| compound | symmetry | functional | result |
|---|---|---|---|
| Al$_{2}$CuLiSe$_{4}$ | I-42m, No. 121 | PBEsol+U | unit-cell volume 350.4 Å³; number of atoms in the cell 16; volume per atom 21.90 Å³ |
| TiYO$_{3}$ | Pm-3m, No. 221 | DFT (r2SCAN) | cell volume V (5 atoms) 57.75 Å³; volume per atom 11.55 Å³ |